crystal & space group & theory & average lattice thermal conductivity κL at room temperature without isotope scattering (Boltzmann transport equation, r2SCAN) [W/(m K)] & four-phonon contribution to the total scattering rate of heat-carrying phonons at room temperature (BTE, r2SCAN) [%] \\
\hline
rhombohedral PbMg(CO3)2 & R-3, no. 148 & DFT-r2SCAN & 2.30 & 26 \\